Simulation summary

Task: estimate the r2SCAN+U result for Mn3AsBr3 (space group Pm-3m).
Answer: largest local moment 4.53 Bohr magnetons, μ_0M_s 0.00 T and energy of the lowest non-ferromagnetic order relative to the ferromagnetic state -32.8 meV per magnetic atom

Q: What does GGA-PBEsol give for Ba3Lu2O6 (space group R-3c)?
A: The calculated density is 7.68 g/cm³.